Calculations on SrPt3Au9 (C2/m) with r2SCAN yield a convex hull distance ΔE_hull of 24 meV atom⁻¹, a cohesive energy of 4.06 eV atom⁻¹, a DOS at E_F of 0.32 per eV per atom, a bare Sommerfeld coefficient of 9.9 mJ/(mol K²), a D_calc of 16.63 g cm⁻³ and a formation energy E_f calculated with spin–orbit coupling (SOC) of -0.232 eV atom⁻¹.
With r2SCAN, we obtain for YAgZnGa2 (I-4m2) a convex hull distance ΔE_hull of 30 meV atom⁻¹, a cohesive energy of 3.29 eV atom⁻¹, a DOS at E_F of 0.33 per eV per atom, a bare Sommerfeld coefficient of 3.85 mJ/(mol K²) and a D_calc of 7.11 g cm⁻³.
With r2SCAN, we obtain for Sr2Pd6As5 (I4/mmm) a convex hull distance ΔE_hull of 33 meV atom⁻¹, a cohesive energy of 3.99 eV atom⁻¹, a DOS at E_F of 0.48 per eV per atom, a bare Sommerfeld coefficient of 14.6 mJ/(mol K²) and a D_calc of 7.93 g cm⁻³.
With r2SCAN, we obtain for NiRuSb4 (P2/m) a convex hull distance ΔE_hull of 34 meV atom⁻¹, a cohesive energy of 3.73 eV atom⁻¹, a DOS at E_F of 0.21 per eV per atom, a bare Sommerfeld coefficient of 2.94 mJ/(mol K²), a D_calc of 8.35 g cm⁻³ and a formation energy E_f calculated with spin–orbit coupling (SOC) of -0.209 eV atom⁻¹.
Calculations on Sr3Mg2Ag4 (C2/m) with r2SCAN yield a convex hull distance ΔE_hull of 27 meV atom⁻¹, a cohesive energy of 2.48 eV atom⁻¹, a DOS at E_F of 0.51 per eV per atom, a bare Sommerfeld coefficient of 10.80 mJ/(mol K²) and a D_calc of 4.93 g cm⁻³.
Calculations on ScMo2Al (P4mm) with r2SCAN yield a convex hull distance ΔE_hull of 56 meV atom⁻¹, a cohesive energy of 4.93 eV atom⁻¹, a DOS at E_F of 0.35 per eV per atom, a bare Sommerfeld coefficient of 3.32 mJ/(mol K²) and a D_calc of 6.45 g cm⁻³.
Calculations on La8Bi5Se (I-4) with r2SCAN+rVV10 yield a convex hull distance ΔE_hull of 60 meV atom⁻¹, a cohesive energy of 4.74 eV atom⁻¹, a DOS at E_F of 0.96 per eV per atom, a bare Sommerfeld coefficient of 31.6 mJ/(mol K²), a D_calc of 8.08 g cm⁻³ and a formation energy E_f calculated with spin–orbit coupling (SOC) of -1.207 eV atom⁻¹.
With r2SCAN, we obtain for La2Mg3Ag2 (C2/m) a convex hull distance ΔE_hull of 60 meV atom⁻¹, a cohesive energy of 2.87 eV atom⁻¹, a DOS at E_F of 0.74 per eV per atom, a bare Sommerfeld coefficient of 12.32 mJ/(mol K²) and a D_calc of 5.10 g cm⁻³.
With r2SCAN, we obtain for Ba4Pt3Cu (Pmm2) a convex hull distance ΔE_hull of 45 meV atom⁻¹, a cohesive energy of 4.31 eV atom⁻¹, a DOS at E_F of 0.32 per eV per atom, a bare Sommerfeld coefficient of 6.08 mJ/(mol K²), a D_calc of 8.23 g cm⁻³ and a formation energy E_f calculated with spin–orbit coupling (SOC) of -0.625 eV atom⁻¹.
Calculations on NbVC2 (R-3m) with r2SCAN yield a convex hull distance ΔE_hull of 85 meV atom⁻¹, a cohesive energy of 7.12 eV atom⁻¹, a DOS at E_F of 0.39 per eV per atom, a bare Sommerfeld coefficient of 3.72 mJ/(mol K²) and a D_calc of 6.88 g cm⁻³.
Calculations on Ba14SrMg (Amm2) with r2SCAN yield a convex hull distance ΔE_hull of 11 meV atom⁻¹, a cohesive energy of 2.01 eV atom⁻¹, a DOS at E_F of 0.84 per eV per atom, a bare Sommerfeld coefficient of 31.8 mJ/(mol K²) and a D_calc of 3.39 g cm⁻³.
With r2SCAN, we obtain for LiPdAu2O4 (C2/m) a convex hull distance ΔE_hull of 25 meV atom⁻¹, a cohesive energy of 3.67 eV atom⁻¹, a DOS at E_F of 0.41 per eV per atom, a bare Sommerfeld coefficient of 7.68 mJ/(mol K²), a D_calc of 10.05 g cm⁻³ and a formation energy E_f calculated with spin–orbit coupling (SOC) of -0.701 eV atom⁻¹.
Calculations on Y5RuPd2 (Pbam) with r2SCAN yield a convex hull distance ΔE_hull of 29 meV atom⁻¹, a cohesive energy of 4.97 eV atom⁻¹, a DOS at E_F of 0.59 per eV per atom, a bare Sommerfeld coefficient of 11.20 mJ/(mol K²) and a D_calc of 6.37 g cm⁻³.
Calculations on SrCu2Sn2 (P4/nmm) with r2SCAN yield a convex hull distance ΔE_hull of 22 meV atom⁻¹, a cohesive energy of 3.57 eV atom⁻¹, a DOS at E_F of 0.39 per eV per atom, a bare Sommerfeld coefficient of 4.60 mJ/(mol K²), a D_calc of 6.80 g cm⁻³ and a formation energy E_f calculated with spin–orbit coupling (SOC) of -0.352 eV atom⁻¹.
Calculations on Nb4WSe10 (R3m) with r2SCAN+rVV10 yield a convex hull distance ΔE_hull of 13 meV atom⁻¹, a cohesive energy of 5.08 eV atom⁻¹, a DOS at E_F of 0.32 per eV per atom, a bare Sommerfeld coefficient of 11.2 mJ/(mol K²), a D_calc of 6.75 g cm⁻³ and a formation energy E_f calculated with spin–orbit coupling (SOC) of -0.912 eV atom⁻¹.
With r2SCAN, we obtain for La3Au2Sn4 (C2/m) a convex hull distance ΔE_hull of 26 meV atom⁻¹, a cohesive energy of 4.37 eV atom⁻¹, a DOS at E_F of 0.62 per eV per atom, a bare Sommerfeld coefficient of 13.14 mJ/(mol K²), a D_calc of 8.43 g cm⁻³ and a formation energy E_f calculated with spin–orbit coupling (SOC) of -0.866 eV atom⁻¹.
Calculations on HfNb2Ga4 (I4/mmm) with r2SCAN yield a convex hull distance ΔE_hull of 21 meV atom⁻¹, a cohesive energy of 4.81 eV atom⁻¹, a DOS at E_F of 0.23 per eV per atom, a bare Sommerfeld coefficient of 3.78 mJ/(mol K²), a D_calc of 9.02 g cm⁻³ and a formation energy E_f calculated with spin–orbit coupling (SOC) of -0.442 eV atom⁻¹.
Calculations on Sr3PtGa2 (Pnma) with r2SCAN yield a convex hull distance ΔE_hull of 48 meV atom⁻¹, a cohesive energy of 3.41 eV atom⁻¹, a DOS at E_F of 0.79 per eV per atom, a bare Sommerfeld coefficient of 11.10 mJ/(mol K²), a D_calc of 5.40 g cm⁻³ and a formation energy E_f calculated with spin–orbit coupling (SOC) of -0.608 eV atom⁻¹.
With r2SCAN, we obtain for CrNi6Rh2 (C2/m) a convex hull distance ΔE_hull of 50 meV atom⁻¹, a cohesive energy of 4.70 eV atom⁻¹, a DOS at E_F of 1.03 per eV per atom, a bare Sommerfeld coefficient of 21.78 mJ/(mol K²) and a D_calc of 9.70 g cm⁻³.
With r2SCAN, we obtain for WRu3 (P6_3/mmc) a convex hull distance ΔE_hull of 0.0 meV atom⁻¹, a cohesive energy of 6.77 eV atom⁻¹, a DOS at E_F of 1.00 per eV per atom, a bare Sommerfeld coefficient of 9.40 mJ/(mol K²), a D_calc of 14.4 g cm⁻³ and a formation energy E_f calculated with spin–orbit coupling (SOC) of -0.046 eV atom⁻¹.
With r2SCAN, we obtain for Y3Co4Ga4 (I-43m) a convex hull distance ΔE_hull of 78 meV atom⁻¹, a cohesive energy of 4.29 eV atom⁻¹, a DOS at E_F of 0.66 per eV per atom, a bare Sommerfeld coefficient of 17.3 mJ/(mol K²) and a D_calc of 6.74 g cm⁻³.
Calculations on Ba3AgIn (Cmcm) with r2SCAN+rVV10 yield a convex hull distance ΔE_hull of 53 meV atom⁻¹, a cohesive energy of 2.81 eV atom⁻¹, a DOS at E_F of 0.74 per eV per atom, a bare Sommerfeld coefficient of 8.75 mJ/(mol K²) and a D_calc of 5.09 g cm⁻³.
Calculations on Sc2SnO (Pnma) with r2SCAN yield a convex hull distance ΔE_hull of 95 meV atom⁻¹, a cohesive energy of 5.48 eV atom⁻¹, a DOS at E_F of 0.42 per eV per atom, a bare Sommerfeld coefficient of 3.96 mJ/(mol K²), a D_calc of 4.79 g cm⁻³ and a formation energy E_f calculated with spin–orbit coupling (SOC) of -1.943 eV atom⁻¹.
With r2SCAN, we obtain for Nb5Ni (Cmmm) a convex hull distance ΔE_hull of 110 meV atom⁻¹, a cohesive energy of 6.11 eV atom⁻¹, a DOS at E_F of 0.80 per eV per atom, a bare Sommerfeld coefficient of 11.34 mJ/(mol K²) and a D_calc of 8.59 g cm⁻³.